According to r²SCAN, Al1 Eu1 Ge1 H1 (P3m1) (remark: the magnetic order is undecided) has a net magnetic moment μ of 1.75 μB per atom.

At the GGA-PBEsol level, Ca2Mg17 intermetallic (R-3m) shows a net magnetic moment μ of 0.00 μB per atom.

At the r²SCAN level, Zr3In2Pb3C2 (zirconium indium lead carbide) (R-3m) shows a net magnetic moment μ of 0.00 μB per atom.

According to HSE, NaLi2F3 (sodium lithium fluoride) (Cmc21) has a net magnetic moment μ of 0.00 μB per atom.

At the GGA-PBE level, NaB2F7 (P21/m) shows a net magnetic moment μ of 0.00 μB per atom.

According to r2SCAN+rVV10, F2 Mn1 Na3 O4 (C2) has a net magnetic moment μ of 0.00 μB per atom.

According to r²SCAN, MgPd3HgIn intermetallic (P4/nmm) has a net magnetic moment μ of 0.00 μB per atom.

According to GGA-PBEsol, PbInNbS2 (lead indium niobium sulfide) (Amm2) has a net magnetic moment μ of 0.00 μB per atom.